First-principles data

compound  symmetry  theory  enthalpy of formation [eV per atom]
ZnH2P2O7  C2/c  r2SCAN  -1.95
Mn1 O6 Y3  #14  r2SCAN+U  -3.41